Simulation summary

CsRbGeF6 (space group P3m1, No. 156) by PBEsol → share of the other modes' expansion at 300 K that stiffening modes cancel, by PBEsol 2 %